DFT results

Calculations on Ca2PtZn3Ge4 in P-4m2, #115 with r2SCAN meta-GGA yield a real permittivity ε′ at 633 nm of 0.10 and an Im(ε) at 633 nm of 14.
Calculations on MoH2Br8 in C2/m, #12 with r2SCAN with spin–orbit coupling yield a spin-splitting energy ΔE (VB) of 0.00 meV, a valence-band spin-splitting constant of 0.00 eV Å, a spin splitting ΔCB of 0.00 meV and a k-linear conduction-band spin-splitting coefficient of 0.00 eV Å.
Calculations on Y at the Zr position complexed with Y at the Zr position in zircon-type ZrSiO4 with HSE06 hybrid DFT (remark: another spin is within 0.1 eV) yield a total magnetization for charge state q = 0 of 2 μ_B.
With r2SCAN meta-GGA, we obtain for Sc2B3C2 in Cmmm, #65 a mean Bader charge on scandium atoms of 1.67 e, a mean Bader charge on boron atoms of 0.68 e and a mean Bader charge on carbon atoms of -2.69 e.
With rVV10, we obtain for ZrTi3Te8 in R-3m (-1.5% uniaxial strain along [1-100], other dimensions held) a DOS within ~0.4 eV of EF of 0.517 states/eV per atom, an elastic strain energy of 1.248 meV/atom and a uniaxial stress (+ tensile, − compressive) of -1.062 GPa.
With HSE06 with spin–orbit coupling, we obtain for electrons in MgB2C2 in Cmce a thermoelectric power at 600 K and a carrier density of 1e+18 cm⁻³ of -660 μV/K, a thermoelectric power at 600 K and a carrier density of 1e+19 cm⁻³ of -462 μV/K, a thermoelectric power at 600 K and a carrier density of 1e+20 cm⁻³ of -273 μV/K and a thermoelectric power at 600 K and a carrier density of 1e+21 cm⁻³ of -124 μV/K.
Calculations on PbLuO2 in R-3m, #166 with r2SCAN meta-GGA yield a ΔEf of -2.61 eV per atom.
With r2SCAN meta-GGA, we obtain for EuCuIn4 in Cmcm, #63 an abs. cross section per particle volume (small sphere in water, 400–700 nm) of 13 μm²/μm³ and an abs. cross section per particle volume (small sphere in water, 700–1350 nm) of 3.2 μm²/μm³.
With r2SCAN meta-GGA, we obtain for Y2Au7Al12 in P-3, #147 a calculated bandgap energy of 0.00 eV.
Calculations on RbAgBr2 in R-3m, #166 (using the RbKBr2 cell parameters) with GGA-PBEsol (remark: doubtful: two programs disagree under PBEsol) yield a birefringence Δn (ne − no) of -0.125.
With r2SCAN+U, we obtain for SrCaNp2O8 in C2/m, #12 an energy above hull (E_hull) of 48 meV/atom and a ρ_calc of 7.59 g/cm³.
Calculations on Tb on Mg's site in MgGa2SnAs4 in I-42m with HSE06 hybrid DFT (remark: 4f levels left out) yield an E(1+/0) - E_VBM of 1.17 eV and a donor ionization energy (1+/0) of 0.00 eV.
With r2SCAN meta-GGA, we obtain for Y3ZrN4 in Cmmm, #65 a Drude plasma frequency of 4.8 eV, an RMS Fermi speed of 0.90 ×10⁶ m/s, a sum of the spin-up and spin-down DOS at the Fermi energy of 0.15 per eV per atom, an electron-phonon coupling strength of 0.34, an electron-phonon coupling parameter for transport of 0.41 and a λtr-weighted median phonon energy of 45 meV.
With r2SCAN+rVV10, we obtain for Sr6P3N in R-3, #148 a hole eff. mass (ab plane) of 5.2 m0 and an effective mass of holes in the c direction of 12 m0.
Calculations on half-Heusler NbRuSb in F-43m (at 300 K) with r2SCAN meta-GGA yield a third- to second-order force ratio F3/F2 in percent at classical thermal displacements of 12, a percent 4-phonon contribution to τ⁻¹ of heat-carrying phonons of 4 and a percentage of κ_lat carried by phonon coherences of 0.00.
Calculations on Na3OsN3 in Cmcm with r2SCAN meta-GGA yield an electron density-of-states effective mass of 5.9 m0, an effective DOS Nc (T = 300 K) of 3.6e+20 cm^-3, an energy difference between the first and second conduction bands of 0.32 eV, a mh* of 6.7 m0, a valence band DOS mass of 7.5 m0 and an effective density of states at the valence band edge at 300 K of 5.1e+20 cm^-3.
Calculations on TaB2 in I4_1/amd, #141 with PBEsol with spin–orbit coupling yield a superconducting gap Δ of 1.1 meV, a superconducting gap spread of 24 %, a London penetration length of 30 nm, a superconducting coherence length of 100 nm, a phonon-enhanced Sommerfeld coefficient of 3.6 mJ/(K² mol of formula units) and a sum of the spin-up and spin-down DOS at the Fermi energy of 0.30 per eV per atom.
With r2SCAN meta-GGA, we obtain for La4IrCu in P21/m a λ_dip (reflectance) of 440 nm and a reflectivity at the bottom of the spectral dip of 44 %.
Calculations on Li3Mn3Sn2 in C2/m, #12 (double counting: fixed, bands: r2scan, kelvin: 600) with r2SCAN+DMFT at 600 K with a fixed double counting yield a relative change in ρ at one-tenth of the assumed scattering rate of 1 %, a DMFT power factor in the paramagnetic state at 600 K of 0.0 μW/(cm K²) and a paramagnetic-state electron thermal conductivity at 600 K from dynamical mean-field theory of 5.1 W/mK.
Calculations on Sr2PtAg3 in Cm with r2SCAN meta-GGA yield a Fermi-level DOS including spin-orbit effects of 0.32 per eV per atom.
With r2SCAN meta-GGA, we obtain for In on GaP(110) an interface energy E_int of 0.41 J/m2.
With HSE06 hybrid DFT, we obtain for RbHgRuBr6 in P312, #149 a calculated bandgap energy of 1.73 eV.
Calculations on electrons in IrSbTe in P2_13, #198 with r2SCAN with spin–orbit coupling (remark: The undoped crystal's own electrons and holes change the coefficient by 10 μV/K or more up to 10¹⁹ per cm³ at 900 K, and the second set's often at heavier doping and lower temperature too. Those values hang on the gap, and on giving electrons and holes the same relaxation time. r2SCAN usually makes a gap too narrow. HSE06 gives these bands a gap of 1.22 eV) yield a thermoelectric power at 300 K and a carrier density of 1e+18 cm⁻³ of -469 μV/K, a thermoelectric power at 300 K and a carrier density of 1e+19 cm⁻³ of -275 μV/K, a thermoelectric power at 300 K and a carrier density of 1e+20 cm⁻³ of -114 μV/K and a thermoelectric power at 300 K and a carrier density of 1e+21 cm⁻³ of -47 μV/K.
With HSE06 hybrid DFT, we obtain for a H interstitial complexed with a missing O atom in rutile TiO2 (remark: sensitive to the host's soft mode; the atom fills the vacancy) a total magnetization for charge state q = +1 of 0 μ_B and a total magnetization for charge state q = 0 of 1 μ_B.